First-principles data

At the PBE+D3(BJ) level, MoSSe (P6_3mc) shows a unit cell volume (Z = 2) of 110.5 Å³.
According to r2SCAN, InIrRuTi (F-43m) has a unit cell volume (16 atoms) of 247.5 Å³.
At the r²SCAN+D3(BJ) level, Hf2TeSe3 (Cm) shows a unit-cell volume (12 atoms) of 322.2 Å³.
At the BKS (force field) level, SiO2 (Pna2_1) (remark: doubtful) shows a cell volume of 178.6 Å³, a number of formula units Z of 4 and a volume per atom of 14.88 Å³.
According to r2SCAN, Co4ZrHf2Si4 (Immm) has a unit cell volume of 301.7 Å³ and a number of atoms in the cell of 22.
According to r2SCAN, AlTb3 (P6_3/mmc) has a unit cell volume of 431.4 Å³ and a number of formula units Z of 4.
At the r²SCAN+rVV10 level, Sn5La2 (Cmmm) shows a volume of the unit cell (Z = 4) of 784.3 Å³.
According to HSE06, InCdCuS3 (Cm) has a volume of the unit cell of 273.8 Å³ and a number of formula units Z of 2.
According to r2SCAN, HfTi2In (P4/mmm) has a cell volume V of 77.60 Å³ and a number of formula units Z of 1.
At the r2SCAN level, Bi5Na14 (I-4) shows a cell volume of 1113 Å³ and a number of formula units Z of 2.
According to r2SCAN, Sc5AsP4 (I4/m) has a cell volume V (20 atoms) of 382.8 Å³.
At the r²SCAN+D3(BJ)-ATM level, YLuTi2N2O4 (C2) shows a conventional cell volume (20 atoms) of 225.7 Å³.
According to PBEsol, Ti4NbTaHf2O16 (Imm2) has a unit cell volume of 540.4 Å³ and a number of formula units Z of 2.
At the r2SCAN level, SnAlZn2Ba (Fmm2) shows a unit cell volume (20 atoms) of 482.4 Å³ and a volume per atom of 24.12 Å³.
At the PBE level, Rb4ZnO3 (P-1) shows a volume of the conventional unit cell (16 atoms) of 389.0 Å³ and a volume per atom of 24.31 Å³.
According to PBE, rock-salt GaN has a unit cell volume (Z = 4) of 78.03 Å³.
According to r2SCAN, Au2NiSc (I-4m2) has a unit cell volume of 127.9 Å³ and a number of atoms in the cell of 8.
At the MACE-MPA-0 (machine-learned potential) level, Cu2YBaO5 (P4/mmm) shows a volume of the conventional unit cell of 115.2 Å³, a number of atoms in the cell of 9 and a volume per atom of 12.80 Å³.
According to r2SCAN, rock-salt SrO has a volume of the unit cell of 137.4 Å³, a number of formula units Z of 4 and a volume per atom of 17.17 Å³.
According to r²SCAN+rVV10, La3As2Se (Immm) has a unit-cell volume (12 atoms) of 347.5 Å³.
At the HSE06 level, PdLi2Sr (Cmcm) shows a cell volume (16 atoms) of 384.4 Å³ and a volume per atom of 24.02 Å³.
According to PBEsol, LaPdAs (P63/mmc) has a cell volume V of 129.9 Å³ and a number of atoms in the cell of 6.
According to r2SCAN, C15 Al2Gd has a unit cell volume of 489.0 Å³ and a number of atoms in the cell of 24.
At the PBEsol level, Au3PdSr2Ba2 (Pmm2) shows a cell volume of 236.8 Å³ and a number of formula units Z of 1.